| Formula | Symmetry | System | Method | Remark | Static dielectric constant | observed |
|---|---|---|---|---|---|---|
| rhombohedral Mg3Ga2O6 | No. 160 | - | DFT (PBEsol) | - | 11.5 | - |
| vaterite-type YBO3 | No. 15 | - | r2SCAN meta-GGA | - | 11.5 | - |
| rhombohedral SnHfO3 | No. 160 | relaxed from R3m | r2SCAN meta-GGA | - | 21.7 | - |
| brucite (Mg(OH)2) | - | - | PBE+D3 | - | 7.7 | static permittivity 7 (powder) |
| triclinic Sr4Hf3IrO12 | No. 2 | - | PBEsol+U | - | 28.7 | - |
| monoclinic AlNbO4 | C2/m | +3% uniaxial strain along [010] | DFT (PBEsol) | - | 15.5 | unstrained AlNbO4 (C2/m): static permittivity 12 (ceramic, microwave frequency) |
| tetragonal YBiOSe2 | No. 129 | - | r2SCAN and r2SCAN+rVV10 | - | 94.6 | - |
| Ag3PS4 | P-43n | - | r2SCAN meta-GGA | has imaginary modes | 13.3 | - |
| Be2GeSiAs4 | I-4 | - | r2SCAN meta-GGA | - | 11.4 | - |
| NiMnP2O7 | C2 | - | r2SCAN+U and HSE06 | - | 9.8 | - |
| brownmillerite Sr2In2O5 | No. 46 | (100)-plane biaxial strain: +1.2% | r2SCAN meta-GGA | - | 13.2 | - |
| triclinic LiGe2H3O5 | No. 1 | - | DFT (PBEsol) | - | 9.5 | - |
| monoclinic K2ScSbTe3S | No. 6 | - | r2SCAN meta-GGA | - | 21.1 | - |
| tetragonal Sr4BiAsO | No. 107 | - | r2SCAN and r2SCAN+rVV10 | - | 18.5 | - |
| triclinic Gd5Y11O24 | No. 1 | - | r2SCAN and HSE06 | - | 13.0 | - |
| FrNa2TaO4 | I-42m | - | DFT (PBEsol) | - | 7.1 | - |
| monoclinic CsAuTeSe2 | No. 15 | - | DFT (PBEsol) | doubtful | 14.1 | - |
| tetragonal KLiCdS2 | No. 119 | - | DFT (PBEsol) | - | 13.0 | - |
| tetragonal MnInAlSe4 | No. 82 | - | r2SCAN+rVV10 and HSE06 | - | 8.6 | - |
| KP | P212121 | - | r2SCAN and r2SCAN+rVV10 | - | 9.2 | - |
| rhombohedral ordered In0.5Al0.5P | No. 160 | (11-20)-plane biaxial strain: +3% | DFT (PBEsol) | doubtful | 12.7 | - |
| Ge2OF5 | C2/m | - | r2SCAN meta-GGA | - | 37.8 | - |
| monoclinic BaIn2O4 | No. 14 | - | r2SCAN meta-GGA | - | 21.7 | - |
| CsKSe | P42/mmc | - | SG4 | - | 8.3 | - |